| formula | symmetry | case | method | remark | result |
|---|---|---|---|---|---|
| Li<sub>3</sub>P<sub>7</sub> | P2<sub>1</sub>2<sub>1</sub>2<sub>1</sub> | interstitial H (H<sub>i</sub>), at the defect's most favorable μ limit | r2SCAN with HSE06 band edges | further charges may be stable | defect formation energy ΔH<sub>D</sub>,q (q = +1, E<sub>F</sub> = E<sub>V</sub>) 0.21 eV; defect formation energy ΔH<sub>D</sub>,q (q = -1, E<sub>F</sub> = E<sub>V</sub>) 2.93 eV |
| HgIn<sub>4</sub>P<sub>4</sub>S | R3m | Li-for-Hg substitution (LiHg), at the defect's most favorable μ limit | r2SCAN+rVV10 with HSE06 band edges | - | defect formation energy ΔH<sub>D</sub>,q (q = 0, E<sub>F</sub> = E<sub>V</sub>) 1.61 eV; defect formation energy ΔH<sub>D</sub>,q (q = -1, E<sub>F</sub> = E<sub>V</sub>) 1.64 eV |
| monoclinic AgSnO(AsO4) | C2/c | tin-on-arsenic antisite, in equilibrium with the host's decomposition products | r2SCAN with HSE06 band edges | further charges may be stable | defect formation energy ΔH<sub>D</sub>,q (q = 0, E<sub>F</sub> = E<sub>V</sub>) 2.44 eV; defect formation energy ΔH<sub>D</sub>,q (q = -1, E<sub>F</sub> = E<sub>V</sub>) 3.68 eV |
| CsTbZnSe<sub>3</sub> | Cmcm | antisite Zn on the Tb sublattice (ZnTb), at the defect's most favorable μ limit | r2SCAN+rVV10 with HSE06 band edges | - | defect formation energy ΔH<sub>D</sub>,q (q = +1, E<sub>F</sub> = E<sub>V</sub>) 0.92 eV; defect formation energy ΔH<sub>D</sub>,q (q = 0, E<sub>F</sub> = E<sub>V</sub>) 1.17 eV; defect formation energy ΔH<sub>D</sub>,q (q = -1, E<sub>F</sub> = E<sub>V</sub>) 2.06 eV |
| C<sub>4</sub>H<sub>2</sub>Cl<sub>2</sub>N<sub>4</sub>O<sub>2</sub> | C2/c | S-for-O substitution (SO), 8f site at (0.02, 0.16, 0.08), in equilibrium with the host's decomposition products | r2SCAN+rVV10 with HSE06 band edges | further charges may be stable | defect formation energy ΔH<sub>D</sub>,q (q = +1, E<sub>F</sub> = E<sub>V</sub>) -0.17 eV; defect formation energy ΔH<sub>D</sub>,q (q = 0, E<sub>F</sub> = E<sub>V</sub>) -0.02 eV |
| CdGaAsS | R3m | S on As's site, in the growth that favours it most | r2SCAN with HSE06 band edges | - | defect formation energy ΔH<sub>D</sub>,q (q = +1, E<sub>F</sub> = E<sub>V</sub>) -0.47 eV; defect formation energy ΔH<sub>D</sub>,q (q = 0, E<sub>F</sub> = E<sub>V</sub>) 0.91 eV |
| perovskite SrBiO<sub>3</sub> | - | N-for-O substitution (NO), 4e site (0.23, 0.69, 0.45), in equilibrium with the decomposition products of the host | r2SCAN with HSE06 band edges | further charges may be stable | defect formation energy ΔH<sub>D</sub>,q (q = +1, E<sub>F</sub> = E<sub>V</sub>) 4.17 eV; defect formation energy ΔH<sub>D</sub>,q (q = -1, E<sub>F</sub> = E<sub>V</sub>) 5.47 eV |
| ordered Ga<sub>0.5</sub>Al<sub>0.5</sub>Sb | I-42d | O-for-Sb substitution (OSb), at the defect's most favorable μ limit | r2SCAN+rVV10 with HSE06 band edges | further charges may be stable | defect formation energy ΔH<sub>D</sub>,q (q = +1, E<sub>F</sub> = E<sub>V</sub>) 2.82 eV; defect formation energy ΔH<sub>D</sub>,q (q = 0, E<sub>F</sub> = E<sub>V</sub>) 3.40 eV; defect formation energy ΔH<sub>D</sub>,q (q = -1, E<sub>F</sub> = E<sub>V</sub>) 3.79 eV; defect formation energy ΔH<sub>D</sub>,q (q = -2, E<sub>F</sub> = E<sub>V</sub>) 4.87 eV; defect formation energy ΔH<sub>D</sub>,q (q = -3, E<sub>F</sub> = E<sub>V</sub>) 6.20 eV |
| YOF | Pnma | O monovacancy (VO), at the defect's most favorable μ limit | r2SCAN with HSE06 band edges | - | defect formation energy ΔH<sub>D</sub>,q (q = +2, E<sub>F</sub> = E<sub>V</sub>) -7.30 eV; defect formation energy ΔH<sub>D</sub>,q (q = +1, E<sub>F</sub> = E<sub>V</sub>) -3.69 eV; defect formation energy ΔH<sub>D</sub>,q (q = 0, E<sub>F</sub> = E<sub>V</sub>) 0.71 eV; defect formation energy ΔH<sub>D</sub>,q (q = -1, E<sub>F</sub> = E<sub>V</sub>) 6.70 eV |
| AlN | - | interstitial Ru (Ru<sub>i</sub>), at the defect's most favorable μ limit | r2SCAN with HSE06 band edges | - | defect formation energy ΔH<sub>D</sub>,q (q = -3, E<sub>F</sub> = E<sub>V</sub>) 25.32 eV; defect formation energy ΔH<sub>D</sub>,q (q = -4, E<sub>F</sub> = E<sub>V</sub>) 30.85 eV |
| K<sub>2</sub>LiAlH<sub>6</sub> | R-3m | K monovacancy (VK), 6c site at fractional coordinates (0, 0, 0.29), chemical potentials from the compound's predicted decomposition products | r2SCAN with HSE06 band edges | further charges may be stable | defect formation energy ΔH<sub>D</sub>,q (q = 0, E<sub>F</sub> = E<sub>V</sub>) 3.28 eV; defect formation energy ΔH<sub>D</sub>,q (q = -1, E<sub>F</sub> = E<sub>V</sub>) 3.89 eV |
| orthorhombic Ag<sub>2</sub>SO<sub>4</sub> | Fddd | Li-for-Ag substitution (LiAg), at the defect's most favorable μ limit | r2SCAN with HSE06 band edges | - | defect formation energy ΔH<sub>D</sub>,q (q = 0, E<sub>F</sub> = E<sub>V</sub>) 0.35 eV |
| As2Se2S | C2/m | interstitial Se, in the growth that favours it most | r2SCAN+rVV10 with HSE06 band edges | further charges may be stable | defect formation energy ΔH<sub>D</sub>,q (q = +4, E<sub>F</sub> = E<sub>V</sub>) 0.72 eV; defect formation energy ΔH<sub>D</sub>,q (q = +3, E<sub>F</sub> = E<sub>V</sub>) 0.75 eV |
| Mg2ZnO3 | P-3m1 | Li on Mg's site, in the growth that favours it most | r2SCAN with HSE06 band edges | further charges may be stable | defect formation energy ΔH<sub>D</sub>,q (q = +1, E<sub>F</sub> = E<sub>V</sub>) 2.08 eV; defect formation energy ΔH<sub>D</sub>,q (q = 0, E<sub>F</sub> = E<sub>V</sub>) 1.12 eV; defect formation energy ΔH<sub>D</sub>,q (q = -1, E<sub>F</sub> = E<sub>V</sub>) 2.12 eV |
| CaBi<sub>2</sub>Ta<sub>2</sub>O<sub>9</sub> | Cmc2<sub>1</sub> | interstitial H (H<sub>i</sub>), at the defect's most favorable μ limit | r2SCAN with HSE06 band edges | - | defect formation energy ΔH<sub>D</sub>,q (q = +1, E<sub>F</sub> = E<sub>V</sub>) -1.91 eV; defect formation energy ΔH<sub>D</sub>,q (q = -1, E<sub>F</sub> = E<sub>V</sub>) 5.32 eV |
| Sc<sub>6</sub>WO<sub>12</sub> | R-3 | C-for-O substitution (CO), at (0.02, 0.18, 0.88), Wyckoff 18f, defect E<sub>form</sub> minimized over allowed chemical potentials | r2SCAN with HSE06 band edges | further charges may be stable | defect formation energy ΔH<sub>D</sub>,q (q = -2, E<sub>F</sub> = E<sub>V</sub>) 10.23 eV |
| Th2S5 | Pbcn | Th vacancy, in the growth that favours it most | r2SCAN with HSE06 band edges | further charges may be stable | defect formation energy ΔH<sub>D</sub>,q (q = -2, E<sub>F</sub> = E<sub>V</sub>) 4.25 eV; defect formation energy ΔH<sub>D</sub>,q (q = -4, E<sub>F</sub> = E<sub>V</sub>) 5.97 eV |
| Cu<sub>3</sub>PSe<sub>3</sub>S | Cm | Se self-interstitial (Se<sub>i</sub>), at the defect's most favorable μ limit | r2SCAN with HSE06 band edges | - | defect formation energy ΔH<sub>D</sub>,q (q = +1, E<sub>F</sub> = E<sub>V</sub>) 2.39 eV; defect formation energy ΔH<sub>D</sub>,q (q = 0, E<sub>F</sub> = E<sub>V</sub>) 2.39 eV |
| Ca<sub>5</sub>Al<sub>2</sub>Sb<sub>6</sub> | Pbam | Ca monovacancy (VCa), 4g position, fractional coordinates 0.17, 0.51, 0, growth environment where the defect forms most readily | r2SCAN+rVV10 with HSE06 band edges | further charges may be stable | defect formation energy ΔH<sub>D</sub>,q (q = -2, E<sub>F</sub> = E<sub>V</sub>) 1.74 eV |
| Ba<sub>2</sub>MgB<sub>6</sub>O<sub>12</sub> | R-3 | O self-interstitial (O<sub>i</sub>), at the defect's most favorable μ limit | r2SCAN with HSE06 band edges | further charges may be stable | defect formation energy ΔH<sub>D</sub>,q (q = +2, E<sub>F</sub> = E<sub>V</sub>) 2.13 eV; defect formation energy ΔH<sub>D</sub>,q (q = +1, E<sub>F</sub> = E<sub>V</sub>) 2.13 eV; defect formation energy ΔH<sub>D</sub>,q (q = 0, E<sub>F</sub> = E<sub>V</sub>) 2.49 eV; defect formation energy ΔH<sub>D</sub>,q (q = -1, E<sub>F</sub> = E<sub>V</sub>) 5.23 eV; defect formation energy ΔH<sub>D</sub>,q (q = -2, E<sub>F</sub> = E<sub>V</sub>) 8.02 eV |
| Na<sub>4</sub>MgTeO<sub>6</sub> | C2 | Sb-for-Te substitution (SbTe), at the defect's most favorable μ limit | r2SCAN with HSE06 band edges | further charges may be stable | defect formation energy ΔH<sub>D</sub>,q (q = +1, E<sub>F</sub> = E<sub>V</sub>) 0.69 eV; defect formation energy ΔH<sub>D</sub>,q (q = 0, E<sub>F</sub> = E<sub>V</sub>) 0.62 eV; defect formation energy ΔH<sub>D</sub>,q (q = -1, E<sub>F</sub> = E<sub>V</sub>) 2.62 eV |
| In2Se3 | Imm2 | In vacancy, in the growth that favours it most | r2SCAN+rVV10 with HSE06 band edges | - | defect formation energy ΔH<sub>D</sub>,q (q = -1, E<sub>F</sub> = E<sub>V</sub>) 1.96 eV; defect formation energy ΔH<sub>D</sub>,q (q = -2, E<sub>F</sub> = E<sub>V</sub>) 3.13 eV; defect formation energy ΔH<sub>D</sub>,q (q = -3, E<sub>F</sub> = E<sub>V</sub>) 4.44 eV |
| ZnSnAsP | I2<sub>1</sub>2<sub>1</sub>2<sub>1</sub> | O-for-As substitution (OAs), at the defect's most favorable μ limit | r2SCAN with HSE06 band edges | - | defect formation energy ΔH<sub>D</sub>,q (q = +1, E<sub>F</sub> = E<sub>V</sub>) 1.37 eV; defect formation energy ΔH<sub>D</sub>,q (q = 0, E<sub>F</sub> = E<sub>V</sub>) 2.14 eV; defect formation energy ΔH<sub>D</sub>,q (q = -1, E<sub>F</sub> = E<sub>V</sub>) 2.66 eV; defect formation energy ΔH<sub>D</sub>,q (q = -2, E<sub>F</sub> = E<sub>V</sub>) 4.26 eV |
| Sr<sub>3</sub>CaHf<sub>4</sub>O<sub>12</sub> | Pm | Li-for-Ca substitution (LiCa), at the defect's most favorable μ limit | r2SCAN with HSE06 band edges | - | defect formation energy ΔH<sub>D</sub>,q (q = +1, E<sub>F</sub> = E<sub>V</sub>) 1.57 eV; defect formation energy ΔH<sub>D</sub>,q (q = 0, E<sub>F</sub> = E<sub>V</sub>) 2.13 eV; defect formation energy ΔH<sub>D</sub>,q (q = -1, E<sub>F</sub> = E<sub>V</sub>) 3.08 eV |